Calculated properties

Formula  Space group  System  Functional  Phonon frequency at which cumulative κ_lat reaches 50% of the total [cm^-1]  Phonon frequency at which cumulative κ_lat reaches 90% of the total [cm^-1]
Ca2PbO4  Pbam, no. 55  at 600 K  r2SCAN  67  251
Cu6GeWS8  P63mc  at 600 K  r2SCAN  32  52
SrBiVO5  P-1, no. 2  at 600 K  r2SCAN  40  414
Zn2Ge3O8  P4332, no. 212  at 300 K  r2SCAN  47  91
RbNa2Au3As2  R-3m  at 300 K  r2SCAN+rVV10  26  77
TmAgSe2  P212121  at 300 K  r2SCAN  21  77
Cu2ZnTiS4  I-42m, no. 121  at 300 K  r2SCAN  39  67
CuSnIrS4  Imma, no. 74  at 300 K  r2SCAN  45  123
Mg2ScNbO6  R3, no. 146  at 600 K  r2SCAN  83  208
half-Heusler ZrNiGe  -  at 600 K  r2SCAN  116  200
PtSi3As2  P1, no. 1  at 300 K  r2SCAN  60  102
monoclinic Y2WO6  -  at 600 K  r2SCAN  57  183
CaRh2B2  Fddd  at 300 K  r2SCAN  80  180
La3CuO2S3  Pnma  at 300 K  r2SCAN  48  118
Ba2I3Br  C2/m  at 300 K  r2SCAN+rVV10  17  46
rhombohedral LaWN3  -  at 300 K  r2SCAN  79  347